Crystal & Space group & Case & Functional & Remark & Result & observed \\
\hline
ZrCu4ZnAl2 & #166 & - & r2SCAN & - & mean Bader charge (Zr) 1.51 e; mean Bader charge (Cu) -1.08 e; mean Bader charge (Zn) 0.15 e; mean Bader charge (Al) 1.33 e & - \\
Sr2MgMn2P2O2(001) surface & #119 & - & r2SCAN & - & surface energy 1.33 J/m² & - \\
Ce2AmBi3 & #164 & - & r2SCAN+rVV10 & - & absorption of a small sphere in water (400 to 700 nm) 13 μm²/μm³; absorption of a small sphere in water (700 to 1350 nm) 6.2 μm²/μm³ & - \\
stannite Cu2CdSiTe4 & I-42m & Cd and Cu on each other's sites, charge: 0 & r2SCAN+rVV10 & - & energy to exchange two nearby atoms 0.32 eV & - \\
Co4Ni8Cu & #12 & - & r2SCAN & - & states at the Fermi level 0.89 per eV per atom & - \\
Ti2ZnO & Cmcm & (001) surface, 8.2 Å film & LDA & - & density of states within about 0.2 eV of the Fermi level 0.719 states/eV per atom & - \\
Ag2CoF5 & Pbam & - & r2SCAN+U+rVV10 & - & calculated band gap 0.00 eV & - \\
Mo16Ni31Sn & #42 & - & r2SCAN, from the elastic constants & - & longitudinal sound speed of a polycrystal 6.19 km/s; shear sound speed of a polycrystal 3.11 km/s; Debye temperature from the elastic constants 443 K & - \\
SrWxMo1−xO4 (x = 0.65) & #88 & configurationally random alloy & r2SCAN & - & volume 14.7 Å³ per atom & - \\
CsCaCuH4 & P21/m & - & r2SCAN & - & quadrupole coupling size (Ca) 1.44 MHz; highest NQR line (Ca) 0.306 MHz; field gradient Vzz (Cu) -1.78 ×10²¹ V/m²; field gradient's asymmetry (Cu) 0.38; quadrupole coupling size (Cu) 9.47 MHz; highest NQR line (Cu) 4.85 MHz & - \\
C6H5NO3 & P21/m & at 1 GPa & vdW-DF3-opt1 & - & electron effective mass 2.23 electron masses & - \\
Cr4Pd & I4/m & - & r2SCAN+rVV10 & - & magnetic moment 0.00 μB per atom & - \\
TiSeO & #144 & using the GeSeO cell parameters & PBEsol+DMFT & - & largest lasting moment of a d shell in the paramagnet 0.036 μB; largest instantaneous moment of a d shell 1.325 μB & - \\
Bi3SbTe6 & #166 & Br on the Te site (Br(Te)), 3a (0, 0, 0) & HSE06 & further charges may be stable & transition level below conduction band (+1/0) 0.00 eV & - \\
2H-SnS2 & #164 & - & the RPA on formation and cohesion (on r2SCAN's orbitals) & - & cohesive energy by the RPA 3.46 eV per atom & cohesive energy 3.49 eV per atom (heats of formation) \\
CsBa2Ni2H11 & #139 & - & r2SCAN shifted to the HSE06 gap & - & refractive index at long wavelengths 2.62; electronic permittivity 6.88; refractive index at 589 nm 2.50; birefringence at long wavelengths 1.291; birefringence at 589 nm 0.683; onset of direct absorption at 1 per μm 1.11 eV & - \\
Na4CeO4 & #12 & - & r2SCAN & - & distance to the next valence band 0.22 eV & - \\
CaLa3Se4 & #65 & - & r2SCAN+rVV10 & metallic, and in good metals electrons carry most of the heat & bulk over shear modulus 1.87; longitudinal sound speed 4.53 km/s; transverse sound speed 2.53 km/s; mean sound speed 2.81 km/s; Debye temperature 277 K; minimum lattice thermal conductivity 0.58 W/(m K) & - \\
HfRh4Zn3 & #123 & - & r2SCAN & - & formation energy -0.71 eV per atom & - \\
SnSe2 & #164 & - & HSE06 & - & calculated layer band gap 1.47 eV & - \\
Cs2RbLaF6 & #14 & - & r2SCAN & - & nearest neighbours (La–F) 2.33 Å; nearest neighbours (Rb–F) 2.75 Å; nearest neighbours (Cs–F) 2.98 Å & - \\
Mg4Pt2Ag3 & #12 & - & r2SCAN & - & mean Bader charge (Mg) 1.59 e; mean Bader charge (Pt) -2.10 e; mean Bader charge (Ag) -0.72 e & - \\
fcc Pt(100) on top of tetragonal BaO2(001) & - & - & r2SCAN+rVV10 & - & shortest distance across 1.97 Å; interface dipole 1.75 eV & - \\
Zr4Pd5Sb5 & #82 & - & r2SCAN, from the Fermi surface & - & mean plasma frequency 1.91 eV & - \\